compound & symmetry & theory & remark & result \\
\hline
Mg4O5Zn & C2/m, #12 & r2SCAN meta-GGA & - & unit cell volume 186.8 Å³; number of atoms in the cell 20; volume per atom 9.340 Å³ \\
PtNi3Al4 & P4/mmm & PET-OMat-S (machine-learned potential) & - & unit cell volume (Z = 1) 101.5 Å³; volume per atom 12.69 Å³ \\
Mg2Pt3Zn & Cmmm, #65 & r2SCAN meta-GGA & - & unit cell volume (24 atoms) 359.5 Å³; volume per atom 14.98 Å³ \\
Ba3O5Ru & Pnma, #62 & r2SCAN meta-GGA & - & unit cell volume (36 atoms) 642.2 Å³ \\
CrMnO3 & R-3 & MACE-MPA-0 (machine-learned potential) & - & unit cell volume (hexagonal axes) 317.2 Å³; number of atoms in the cell 30; volume per atom 10.57 Å³ \\
BeCu2Se4Si & Fmm2, #42 & DFT (PBEsol) & doubtful: it relaxed to a cell whose proportions differ from the given one's by over 8% & unit cell volume (Z = 4) 623.7 Å³ \\
cubic Laves phase lanthanum dialuminide & Fd-3m, #227 & r2SCAN+D4 & - & unit cell volume (24 atoms) 532.6 Å³; volume per atom 22.19 Å³ \\
MgS3Se2Zn4 & Imm2, #44 & HSE06 hybrid DFT & - & unit cell volume 435.1 Å³; number of atoms in the cell 20 \\
Bi2Cr3Mn3 & P-6m2, #187 & DFT (PBE) & - & unit cell volume (Z = 1) 126.1 Å³ \\
C4Hf5N & Immm, #71 & MACE-MPA-0 (machine-learned potential) & - & unit cell volume 246.6 Å³; number of atoms in the cell 20; volume per atom 12.33 Å³ \\
Br3ClTl4 & Pm-3m, #221 & DFT (PBEsol) & - & unit cell volume 275.0 Å³; number of formula units Z 1; volume per atom 34.37 Å³ \\
TiVN2 & R-3m & DFT (PBE) & - & unit cell volume (hexagonal axes, 12 atoms) 110.2 Å³ \\
cubic perovskite CsCdBr3 & Pm-3m & r2SCAN meta-GGA & - & unit cell volume 170.8 Å³; number of atoms in the cell 5 \\
AlAs2In2N & Imm2, #44 & DFT (PBE) & - & unit cell volume 262.4 Å³; number of atoms in the cell 12 \\
ZnInGa & P-1 & r2SCAN meta-GGA & - & unit cell volume (6 atoms) 118.4 Å³ \\
CsRbSnFI5 & Imm2 & PET-MAD-S 1.6 (machine-learned potential) & - & unit cell volume (Z = 2) 767.5 Å³ \\
AgCu4Ga2LiS8 & Amm2, #38 & DFT (PBEsol) & - & unit cell volume 591.3 Å³; number of atoms in the cell 32 \\
Al5N2PAs2 & Imm2 & r2SCAN meta-GGA & - & unit cell volume (Z = 2) 328.5 Å³ \\
Rh & Fm-3m & CHGNet 0.3.0 (machine-learned potential) & - & unit cell volume (4 atoms) 56.95 Å³ \\
IrSnS4 & P2/m & rVV10 & - & unit cell volume (Z = 1) 121.2 Å³ \\
GeMnO4 & Cmmm, #65 & DFT (PBE) & not the ground state & unit cell volume (Z = 2) 115.7 Å³ \\
B2GeMo6 & P312, #149 & HISS & - & unit cell volume 131.7 Å³; number of atoms in the cell 9 \\
HfN4Ta4 & I4/m, #87 & PET-OMAD-S (machine-learned potential) & - & unit cell volume 207.2 Å³; number of atoms in the cell 18; volume per atom 11.51 Å³ \\
Fe6InN2Zn & Fm-3m, #225 & r2SCAN+rVV10 & - & unit cell volume 450.0 Å³; number of formula units Z 4 \\
Ag2MnS4Si & I-42m, #121 & HSE06 hybrid DFT & - & unit cell volume (16 atoms) 348.4 Å³ \\
Cd3Bi2S2Cl8 & C2/m & r2SCAN+D3(BJ) & - & unit cell volume (30 atoms) 779.8 Å³ \\
AgInS4Sb & Imma, #74 & HSE06 hybrid DFT & - & unit cell volume (Z = 4) 648.4 Å³ \\
Br8C10 & P21/c, #14 & HSE06+D3 & - & unit cell volume 822.9 Å³; number of formula units Z 2 \\
Cd4HfO8Si & P2/m, #10 & HSE06 hybrid DFT & - & unit cell volume (Z = 1) 168.2 Å³ \\
Hf3N4Zr & Pm-3m, #221 & DFT (PBEsol) & - & unit cell volume (8 atoms) 91.50 Å³ \\
Cd2Cl7Cs3 & I4/mmm, #139 & HSE06+D3 & - & unit cell volume (Z = 2) 738.5 Å³ \\
Ta5Cu3 & I4/mcm & r2SCAN meta-GGA & - & unit cell volume (Z = 4) 504.6 Å³; volume per atom 15.77 Å³ \\